First-principles data

Formula; Space group; System; Method; Remark; Result
RaBi2F8; No. 12; -; r²SCAN shifted to the HSE06 gap+SOC; -; "refractive index at long wavelengths 1.78; electronic permittivity 3.15; refractive index at 589 nm 1.81; birefringence at long wavelengths 0.022; birefringence at 589 nm 0.024; Abbe number 34"
TiIrAl5; No. 123; -; SCAN; -; density of states within about 0.2 eV of the Fermi level 0.416 states/eV per atom
rhombohedral CuAlO2 (01-12)/rock-salt NiO (100) junction; -; -; r²SCAN+rVV10 with HSE06 band edges; -; "valence offset (film less substrate) 1.16 eV; conduction offset (film less substrate) 0.0278 eV"
CsCl-type RuSi; -; electrons in the conduction band; HSE06+SOC; -; "highest power factor over relaxation time (300 K) 6.0 ×10¹⁰ W/(m K² s); highest power factor over relaxation time (600 K) 13 ×10¹⁰ W/(m K² s); highest power factor over relaxation time (900 K) 14 ×10¹⁰ W/(m K² s)"
Mn4InC2As; No. 187; -; r²SCAN; -; "electrons per atom (filled shells, Mn 3d) 5.6; band centre from the Fermi level (filled shells, Mn 3d) -2.93 eV; electrons per atom (filled shells, In 5s) 1.1; band centre from the Fermi level (filled shells, In 5s) -6.28 eV; electrons per atom (filled shells, In 5p) 2.3; band centre from the Fermi level (filled shells, In 5p) -3.93 eV"
Li2Ag4InGa; No. 123; -; r²SCAN; -; volume 16.7 Å³ per atom
NbNiMo4; No. 65; -; SevenNet-0 (machine-learned potential); -; bulk modulus 206 GPa
monolayer PbI2 on TaN(110); -; -; r²SCAN+rVV10; the sheet didn't stay whole; "unrelaxed work of separation 2.377 J/m²; spacing 2.699 Å; work function of the contact 4.295 eV; change of vacuum level on adding the sheet 0.230 eV"
amorphous Co43Cu14.2Nb14.2Ti14.2Zr14.2; -; -; r²SCAN; a learned potential made the glass; density 7.82 g/cm³
TmAg2In; No. 225; -; r²SCAN; -; "permittivity at 633 nm (ε1) -0.83; permittivity at 633 nm (ε2) 24"
Zn5SeTe4; No. 8; +3% uniaxial strain along [001], other dimensions held; LDA; -; mean electron mass 0.07 electron masses
YAuS2; No. 194; -; r²SCAN+rVV10 and r²SCAN; -; "strongest infrared line 222 cm-1; strongest infrared line's intensity 877 km/mol; total infrared intensity 1242 km/mol; highest polar longitudinal frequency 400 cm-1"
ThCr2Si2-type SmCo2Si2(101); -; 3.6 Å film; GGA-PBEsol; -; "density of states within about 0.2 eV of the Fermi level 2.448 states/eV per atom; spin polarisation near the Fermi level 67.98 %; largest spin moment on one atom 5.596 μB"
Th2AlH4; No. 140; -; HSE06+SOC; -; "undoped carriers of each sign (300 K) 1.6e+21 per cm³; undoped carriers of each sign (600 K) 1.6e+21 per cm³; undoped carriers of each sign (900 K) 1.7e+21 per cm³"
BaCa2As2; No. 164; -; r²SCAN+SOC; -; undoped Seebeck coefficient (900 K) -819 μV/K
Ca8Pd3Pt2; No. 65; -; r²SCAN; -; energy of formation -0.69 eV per atom
Pd7InAs2Te2; I4/mmm; -; r²SCAN; -; "states at the Fermi level per eV per atom of its element (Pd 4d) 0.15; states at the Fermi level per eV per atom of its element (In 5s) 0.072; states at the Fermi level per eV per atom of its element (In 5p) 0.18; states at the Fermi level per eV per atom of its element (As 4s) 0.016; states at the Fermi level per eV per atom of its element (As 4p) 0.34; states at the Fermi level per eV per atom of its element (Te 5s) 0.020"
Ag2HgSnTeS3; No. 8; -; r²SCAN+rVV10; -; "elastic constant (C11) 77.2 GPa; elastic constant (C12) 25.5 GPa; elastic constant (C13) 44.4 GPa; elastic constant (C22) 62.3 GPa; elastic constant (C23) 37.8 GPa; elastic constant (C33) 60.4 GPa"
SrPd2Sn; No. 12; -; GGA-PBEsol; -; "density of states within about 0.4 eV of the Fermi level 0.527 states/eV per atom; highest zone-centre vibration of the computed cell 196.4 cm⁻¹"
Cd3TeS2; No. 43; V_Cd, site 16b at 0.02 0.08 0.51, in the growth that favours it most; r²SCAN+rVV10 with HSE06 band edges; -; "formation energy with Fermi level at valence band top (charge +4) 1.97 eV; formation energy with Fermi level at valence band top (charge +3) 1.53 eV; formation energy with Fermi level at valence band top (charge +2) 1.36 eV; formation energy with Fermi level at valence band top (charge +1) 2.06 eV; formation energy with Fermi level at valence band top (charge -1) 2.52 eV"
DyRbSe2; R-3m; -; GGA-PBEsol; -; volume 29.6 Å³ per atom
ZrRu6Si4; No. 187; -; AM05; -; volume 13.9 Å³ per atom
Mg3ZnV8O16; No. 5; -; HSE06; -; calculated band gap 2.79 eV
Hg0.3125Cd0.6875Se/Hg0.6875Cd0.3125Se on Zn0.25Cd0.75Se(001); -; -; HSE06+SOC; -; "electron barrier from the first layer into the second -0.425 eV; hole barrier from the first layer into the second -0.197 eV; calculated first layer's gap 0.769 eV; calculated second layer's gap 0.147 eV"
BaMgO2; No. 129; V_O, site 2a at 0.75 0.25 0, in the growth that favours it most; r²SCAN with HSE06 band edges; further charges may be stable; formation energy with Fermi level in mid gap -1.17 eV
Ba2AlBiSb; No. 59; -; r²SCAN+rVV10; -; "electrons per atom (filled shells, Ba 5p) 6.0; band centre from the Fermi level (filled shells, Ba 5p) -14.17 eV; electrons per atom (filled shells, Al 3p) 2.3; electrons per atom (filled shells, Bi 6s) 1.7; band centre from the Fermi level (filled shells, Bi 6s) -11.08 eV; electrons per atom (filled shells, Bi 6p) 4.1"
Sc3MgC; No. 47; -; r²SCAN; -; "electrons per atom (filled shells, Sc 3d) 1.8; band centre from the Fermi level (filled shells, Sc 3d) -1.53 eV; electrons per atom (filled shells, C 2p) 3.5; band centre from the Fermi level (filled shells, C 2p) -2.59 eV"
C14H10N2NiO4S4; No. 2; -; r²SCAN+rVV10; -; "energy above hull 225 meV/atom; cohesive energy 5.08 eV/atom; density 1.98 g/cm³"
Sn6As2Se3S; No. 12; -; r²SCAN+rVV10; -; "absorption of a small sphere in water (400 to 700 nm) 8.4 μm²/μm³; absorption of a small sphere in water (700 to 1350 nm) 3.9 μm²/μm³"
PdAu9Ta12N10; No. 6; -; r²SCAN; -; "density 16.40 g/cm³; energy above competing phases 42 meV/atom; cohesive energy 6.38 eV/atom; states at Fermi level 0.19 per eV per atom"
Ta3Mn3Ir3Al2Tl; No. 44; -; r²SCAN; doubtful; mean electron mass 0.35 electron masses
Mg3HfRh4; No. 123; -; r²SCAN; -; "permittivity at 633 nm (ε1) -2.9; permittivity at 633 nm (ε2) 21"